Calculations on ZnAl4S7 (space group Pmn21) with r2SCAN+rVV10 yield a cell volume of 577.9 Å³, a number of formula units Z of 2 and a volume per atom of 24.08 Å³. With AM05, we obtain for PbHg4Te5 (space group I-4m2) a cell volume of 727.1 Å³, a number of atoms in the cell of 20 and a volume per atom of 36.36 Å³. With GGA-PBEsol, we obtain for ilmenite-type ZnGeO3 (space group R-3) a cell volume (hexagonal axes, 30 atoms) of 297.5 Å³. Calculations on HfVCoSi₂ (hafnium vanadium cobalt silicide) (space group I4̄m2, No. 119) with GGA-PBEsol yield a cell volume of 150.9 Å³ and a number of formula units Z of 2.